| Formula | Symmetry | Theory | Result |
|---|---|---|---|
| trigonal TlCdInBr<sub>6</sub> | P312 | r²SCAN | conventional cell volume (9 atoms) 314.9 Å³ |
| LiBaLuTeO6 | F-43m | SevenNet-l3i5 (machine-learned potential) | conventional cell volume (Z = 4) 505.7 Å³; volume per atom 12.64 Å³ |
| monoclinic Cu<sub>2</sub>Si<sub>4</sub>O<sub>9</sub> | C2 | r²SCAN | conventional cell volume 464.4 Å³; number of formula units Z 2 |
| monoclinic FeNiB<sub>2</sub> | P2<sub>1</sub>/m | GGA-PBEsol | conventional cell volume 61.41 Å³; number of formula units Z 2 |
| Ca2AuCuP2 | P-6m2 | PET-MAD-S 1.6 (machine-learned potential) | conventional cell volume 118.4 Å³; number of atoms in the cell 6 |
| θ-Al<sub>2</sub>O<sub>3</sub> | - | MACE-MPA-0 (machine-learned potential) | conventional cell volume (20 atoms) 193.1 Å³; volume per atom 9.657 Å³ |
| Hf2Co2In | P4/mbm | r²SCAN | conventional cell volume (Z = 2) 164.4 Å³ |
| tetragonal V<sub>4</sub>Fe<sub>3</sub>Co | P4/mmm | r²SCAN | conventional cell volume (8 atoms) 98.96 Å³; volume per atom 12.37 Å³ |